Simulation summary

MgZn5O6 (P31m) by r2SCAN meta-GGA (remark: without LO-TO splitting) → highest zone-center phonon frequency 546 cm-1
Ba5LaO6 (C2/m) by r2SCAN meta-GGA → elastic constant (C44) 40.1 GPa, elastic constant (C55) 42.3 GPa, elastic constant (C66) 38.6 GPa, elastic constant (C15) -2.0 GPa, elastic constant (C25) 1.8 GPa, elastic constant (C35) -0.2 GPa
dinickel germanide (Ni₂Ge) (P6₃/mmc, No. 194), (0001) in-plane biaxial strain of +1% by DFT-LDA → lowest optical phonon at the zone centre (negative if imaginary) 89.89 cm⁻¹
LaInTeO₆ (P312, No. 149) by r2SCAN meta-GGA → nearest neighbours (Te–O) 1.93 Å, nearest neighbours (In–O) 2.16 Å, nearest neighbours (La–O) 2.46 Å
rubidium cobalt trichloride (RbCoCl₃) (P6₃/mmc, No. 194) by HSE06 hybrid DFT → calculated band gap 4.30 eV
Ac₂SeO₆ (Fm-3m, No. 225) by r2SCAN meta-GGA → mean Bader basin volume (Ac) 20.0 Å³, mean Bader basin volume (Se) 6.0 Å³, mean Bader basin volume (O) 12.5 Å³
ZnWN₂ (P6₃/mmc, No. 194), at 300 kelvin by r2SCAN meta-GGA → median free path (heat carriers) 20 nm, median speed (heat carriers) 2.8 km/s, median lifetime (heat carriers) 6.2 ps
Er₂Ni₁₂P₇ (P-6, No. 174) by r2SCAN meta-GGA → resistivity times mean free path along worst axis 59.8 ×10⁻¹⁶ Ω m²
ZrCu5 on AlGaN2(0001) by r2SCAN meta-GGA → interface energy 0.71 J/m²
KCu₂AsBr₆ (R-3, No. 148) by r2SCAN+rVV10 → field gradient Vzz (K) -0.30 ×10²¹ V/m², field gradient's asymmetry (K) 0.00, quadrupole coupling size (K) 0.431 MHz, highest NQR line (K) 0.215 MHz, field gradient Vzz (Cu) 8.64 ×10²¹ V/m², field gradient's asymmetry (Cu) 0.00
Zn14InGa3O20 (P2/m) by r2SCAN meta-GGA → bulk modulus 159 GPa
BaInP (Pnma) by r2SCAN+rVV10 → volume 29.9 Å³/atom
AgZnPS₄ (I-4, No. 82) by DFT (PBEsol) → static dielectric constant 9.1
BaMgZn2Br8 (P-3) by HSE06 hybrid DFT → calculated band gap 4.86 eV
Cmc21 ZrGeTe4(010) on Immm Na2PtO2(001) by r2SCAN+rVV10 with HSE06 band edges → valence offset (film less substrate) 0.280 eV, conduction offset (film less substrate) -2.27 eV
Y₃Mg₂Ir₃Zn (Amm2, No. 38) by r2SCAN meta-GGA → volume 19.9 Å³/atom
Ag₂Li₂TiS₄ (I-42m, No. 121), uniaxially strained by +2% along [001] by WC → volume 20.4 Å³/atom
In₃NO₃ (R-3m, No. 166) by HISS → calculated band gap 2.13 eV
BiInF₆ (R-3, No. 148) by PET-MAD-S 1.6 (machine-learned potential) (remark: doubtful: it relaxed to a cell whose proportions differ from the given one's by over 8%) → lowest optical phonon at the zone centre (negative if imaginary) 74.13 cm⁻¹
KTbS₂ (R-3m, No. 166), V_S, in the growth regime where the defect forms most readily by r2SCAN+rVV10 with HSE06 band edges (remark: further charges may be stable) → formation energy with Fermi level at valence band top (charge +2) -3.43 eV, formation energy with Fermi level at valence band top (charge +1) -1.62 eV, formation energy with Fermi level at valence band top (charge 0) 1.18 eV
Ni₃Se₄O₁₀Cl₂ (C2/m, No. 12), at 300 kelvin by r2SCAN+U → frequency below which heat is carried (50%) 43 cm-1
Pca21 ZrO2(110) on Fm-3m SrS(100) by r2SCAN+rVV10 → work of separation 0.896 J/m², shortest distance across 2.35 Å, interface dipole -0.0671 eV
Ba₂Nb₂O₅ (P4/mmm, No. 123) by r2SCAN meta-GGA → formation energy -2.75 eV/atom
CaAlGeF (P4/nmm, No. 129) by HSE06 hybrid DFT → calculated band gap 0.28 eV
Dy₃InC (Pm-3m, No. 221) by r2SCAN meta-GGA → formation energy -0.68 eV/atom
Sc₆AsN₅ (P31m, No. 157), (0001) in-plane biaxial strain of +0.5% by DFT-LDA (remark: doubtful: it relaxed to a cell whose proportions differ from the given one's by over 8%) → volume 14.8 Å³/atom
Ag5Cu4 (Fmm2), (010) surface, 11.8 Å film by r2SCAN meta-GGA → density of states within about 0.2 eV of the Fermi level 0.310 states/eV per atom
Cs₄Ag₂CuAuTe₄ (Imm2, No. 44) by HSE06 hybrid DFT → volume 37.0 Å³/atom
Zn₂MoTc₂N₆ (Cm, No. 8) by AFQMC on the volume (with the RPA's size correction) → volume by AFQMC 10.41 Å³ per atom, correction by AFQMC to the volume 1.6 %, bulk modulus by AFQMC 282 GPa
Y₂Ga₈Al (P4/mmm, No. 123) by r2SCAN meta-GGA → field gradient Vzz (Y) -1.35 ×10²¹ V/m², field gradient's asymmetry (Y) 0.00, field gradient Vzz (Al) -0.05 ×10²¹ V/m², field gradient's asymmetry (Al) 0.00, quadrupole coupling size (Al) 0.168 MHz, highest NQR line (Al) 0.050 MHz
Sc₂S (Pnma, No. 62) by r2SCAN meta-GGA → nearest neighbours (Sc–S) 2.59 Å
Hg₂Ge₂AsP₃ (C2, No. 5), O_P, growth environment most conducive to this defect, lattice site 4c (0.25, 0.24, 0.28) by r2SCAN with HSE06 band edges → formation energy with Fermi level in mid gap 1.64 eV